Calculated properties

Q: What does r2SCAN give for K₂NaNbO₄ (#82)?
A: The me* is 0.69 m_0.

Q: What does HSE06 give for In substituting for Si in sinoite (disilicon dinitride oxide) (site fraction 1/16)?
A: The computed widest DOS gap near the Fermi level EF is 5.654 eV and the computed energy of the lowest unoccupied state relative to the highest occupied state is 0.000 eV.